Calculated properties

ordered Rb₀.₅K₀.₅ZnSb (space group P-3m1, #164) by r2SCAN+rVV10 -> highest phonon frequency ω_max 226 cm^-1, maximum ωLO(Γ) 226 cm^-1, average phonon wavenumber 110 cm^-1, Debye temperature θD from the average phonon frequency 212 K, max. phononic bandgap width 23 cm^-1, ZPVE 20.5 meV per atom
magnesia, point defect Niᵢ by r2SCAN with HSE06 band edges (remark: further charges may be stable) -> (2+/+) CTL above the VBM 2.06 eV, (2+/+) CTL below the CBM 4.48 eV, (+/0) CTL above the VBM 4.04 eV, donor ionization energy (+/0) 2.50 eV
crystalline Ir₃Au on top of a-ZrO₂, interfacial oxygen 4.5 nm⁻² by r2SCAN with HSE06 band edges (remark: a learned potential made the glass; doubtful) -> p-type Schottky barrier height 2.23 eV
glassy (TiO₂)₀.₆₇₅(Bi₂O₃)₀.₃₂₅ by r2SCAN+rVV10 (remark: a learned potential made the glass) -> optical relative permittivity ε_opt 5.45, εs 35.1